Computed values

formula & symmetry & theory & result \\
\hline
Hf2ScZn3 & P4/mmm & r2SCAN & unscreened free-carrier plasma energy ħω_p 3.22 eV; minimum unscreened ħω_p over polarizations 2.72 eV; lowest bulk plasmon energy 14.69 eV; solar absorptance α_s (opaque) 46 %; fraction of daylight transmitted by a 10-nm-thick film 20 %; width of the energy range where the principal components of Re ε differ in sign 0.00 eV \\
BiTiZr2 & P4/mmm & r2SCAN & unscreened free-carrier plasma energy ħω_p 2.13 eV; lowest bulk plasmon energy 16.82 eV; solar absorptance α_s (opaque) 46 %; fraction of daylight transmitted by a 10-nm-thick film 19 %; width of the energy range where the principal components of Re ε differ in sign 0.00 eV; mean imaginary dielectric constant ε₂ due to interband transitions at wavelengths of 800 to 2500 nm 29 \\
hexagonal Laves phase Ru2Sc & - & r2SCAN & unscreened free-carrier plasma energy ħω_p 4.06 eV; minimum unscreened ħω_p over polarizations 3.66 eV; lowest bulk plasmon energy 9.98 eV; −ε_1/ε_2 at 633 nm 0.30; solar absorptance α_s (opaque) 34 %; fraction of daylight transmitted by a 10-nm-thick film 13 % \\
CoCu2Sc4Zn & R-3m & r2SCAN & unscreened free-carrier plasma energy ħω_p 4.03 eV; minimum unscreened ħω_p over polarizations 3.92 eV; lowest bulk plasmon energy 13.35 eV; −ε_1/ε_2 at 633 nm 0.01; solar absorptance α_s (opaque) 44 %; fraction of daylight transmitted by a 10-nm-thick film 39 % \\